Simulation summary

Compound, Symmetry, System, Method, Remark, Result
AlInZnSe4, I-4, hole carriers, HSE06 with spin–orbit coupling, -, highest power factor over relaxation time (300 K) 11 ×10¹⁰ W/(m K² s); highest power factor over relaxation time (600 K) 37 ×10¹⁰ W/(m K² s); highest power factor over relaxation time (900 K) 63 ×10¹⁰ W/(m K² s)
EuSrNa2F8, I-4m2, -, r²SCAN, -, field gradient Vzz (Sr) -2.12 ×10²¹ V/m²; field gradient's asymmetry (Sr) 0.89; quadrupole coupling size (Sr) 15.6 MHz; highest NQR line (Sr) 2.43 MHz; field gradient Vzz (F) 8.07 ×10²¹ V/m²; field gradient's asymmetry (F) 0.12
Lu4NO3, Pm-3m, fixed Sc4NO3 cell, PBEsol, -, electron-phonon coupling constant λ 0.440; electrons' mean free path at 300 K 10.48 nm
MgFeF4, Cmmm, -, r2SCAN+U, -, energy above hull 13 meV/atom; density 3.73 g/cm³
IrLaSrO6, P-31c, -, r²SCAN, -, "sizes of spin moments (with spin-orbit coupling, Ir) 0.70 μB; net spin moment (with spin-orbit coupling) 1.84 μB per formula unit"
CoNbO4, C2/m, "N on O's site, site 4i at 0.26 0 0.64", r2SCAN with HSE06 band edges, -, zero phonon line (hole capture at charge -1) 2.24 eV; relaxation energy (hole capture at charge -1) 0.40 eV; mean phonon energy (hole capture at charge -1) 70 meV; lower bound on the Huang Rhys factor (hole capture at charge -1) 5.7; classical barrier to nonradiative capture (hole capture at charge -1) 2.13 eV; emission peak if radiative (hole capture at charge -1) 1.84 eV
CsVN2, Fd-3m, -, r²SCAN, without LO-TO splitting, top optical phonon 1036 cm-1
Ge3Se2S, C2/m, electron carriers, HSE06 with spin–orbit coupling, -, highest power factor over relaxation time (300 K) 13 ×10¹⁰ W/(m K² s); highest power factor over relaxation time (600 K) 42 ×10¹⁰ W/(m K² s); highest power factor over relaxation time (900 K) 81 ×10¹⁰ W/(m K² s)